Simulation summary

[HSE06] BaAgGaSn2 [I4mm]: volume of the unit cell = 266.6 Å³, number of atoms in the cell = 10
[r2SCAN+D4] LuCuS2 [Pnma]: volume of the conventional unit cell = 311.5 Å³, number of formula units Z = 4, volume per atom = 19.47 Å³
[r2SCAN+rVV10] FeLiSeS [#33]: unit cell volume = 338.9 Å³, number of formula units Z = 4, volume per atom = 21.18 Å³
[SevenNet-l3i5 (machine-learned potential)] BaNaP [#189]: unit cell volume = 261.7 Å³, number of formula units Z = 3, volume per atom = 29.07 Å³
[PBE] niobium(IV) oxychloride [#5]: unit cell volume (16 atoms) = 389.8 Å³
[LDA] ScAg2 [I4/mmm]: volume of the unit cell = 103.3 Å³, number of atoms in the cell = 6
[r2SCAN] Cr3Zr2Si5 [#72]: unit cell volume = 585.6 Å³, number of formula units Z = 4
[PBEsol] AuLaO3 [#11]: unit cell volume = 154.4 Å³, number of atoms in the cell = 10
[HSE06] ZnAgPt2 [#47]: unit cell volume = 61.31 Å³, number of formula units Z = 1
[r2SCAN+rVV10] Sc3NiCu2 [Cmmm]: cell volume V = 195.7 Å³, number of formula units Z = 2, volume per atom = 16.31 Å³
[r2SCAN] melilite-type Be2Gd2GeO7: unit cell volume = 268.8 Å³, number of atoms in the cell = 24
[PBEsol] MgZn2S2Te [P3m1]: volume of the unit cell = 138.8 Å³, number of atoms in the cell = 6
[PBEsol] Sn2PtFeNb2 [#122]: unit cell volume (24 atoms) = 445.7 Å³
[r2SCAN] ThSiSe [#139]: unit cell volume = 284.3 Å³, number of formula units Z = 4
[PBEsol] ditantalum pentoxide [#12]: cell volume V (Z = 8) = 1011 Å³, volume per atom = 18.06 Å³
[PET-OMAD-S (machine-learned potential)] WTaGe2Si2 [#65]: cell volume V = 175.5 Å³, number of formula units Z = 2
[r2SCAN] ditantalum carbide [#60]: unit cell volume (Z = 4) = 165.4 Å³
[r2SCAN] InNi2Y4B6 [#166]: conventional cell volume (hexagonal axes, Z = 3) = 561.6 Å³, volume per atom = 14.40 Å³
[MACE-MPA-0 (machine-learned potential)] Mg2Ho [#227]: cell volume V (24 atoms) = 622.6 Å³
[r2SCAN+rVV10] K4Rb2S3 [#38]: unit cell volume (Z = 2) = 556.2 Å³
[r2SCAN] CoNiIn2 [P4/mmm]: conventional cell volume = 60.76 Å³, number of atoms in the cell = 4
[optPBE-vdW] fluorite-type tin(IV) oxide: cell volume = 137.2 Å³, number of atoms in the cell = 12
[PBE+D3(BJ)] ZrSSe [#156]: volume of the conventional unit cell = 345.9 Å³, number of formula units Z = 5, volume per atom = 23.06 Å³
[PET-OMat-S (machine-learned potential)] AgAuCa2Sb4 [#115]: unit cell volume = 203.6 Å³, number of atoms in the cell = 8